Computed values

[r²SCAN+rVV10] ScCaRbBr6 in P-31c (remark: has imaginary modes): most imaginary phonon frequency = -11 cm-1, highest phonon frequency = 293 cm-1